PET-OMat-S (machine-learned potential) gives MnCoC₂O₆ (R3̄, no. 148) a volume of the unit cell (hexagonal axes, 30 atoms) of 306.2 Å³.